First-principles data

Q: What does r²SCAN+rVV10 with HSE06 band edges give for Cl on Se's site in GeAsSe in Pnna?
A: The (1+/0) CTL above the VBM is 1.43 eV, the (1+/0) CTL below the CBM is 0.84 eV, the (0/1-) CTL above the VBM is 1.51 eV and the (0/1-) CTL below the CBM is 0.76 eV.

Q: What does r²SCAN+U give for Rb$_2$Cr$_3$MoF$_{12}$ in C2/m, #12?
A: The charge-current spin polarization P$_j$ is 100 %.